At the PET-MAD-S 1.6 (machine-learned potential) level, KTlHfF₆ (space group P312, No. 149) shows a Voigt–Reuss–Hill shear modulus of 8.80 GPa, a Young's modulus (Voigt–Reuss–Hill average) of 23.42 GPa, an elastic stiffness c11 of 50.21 GPa, an elastic stiffness c12 of 32.40 GPa, an elastic stiffness c13 of 13.93 GPa and an elastic stiffness c33 of 20.44 GPa.
According to DFT-PBEsol, Zr₄MnPd₃ (space group P4/mmm, No. 123) (remark: doubtful) has a Voigt–Reuss–Hill shear modulus of 30.51 GPa, a νH of 0.407, a vL (polycrystal) of 4.685 km s⁻¹, a polycrystalline transverse sound velocity of 1.856 km s⁻¹ and a ΘD (elastic) of 242.0 K.